Computed values

compound  space group  theory  average distance from Te to its 3 nearest neighbors [Å]
Al4 Br4 S2 Se1 Te1  P1  HSE06+D3  2.633